| formula | symmetry | functional | static dielectric constant |
|---|---|---|---|
| CaWON2 | P1 | r²SCAN | 53.5 |
| MgZn2STeSe | C2 | GGA-PBEsol | 9.6 |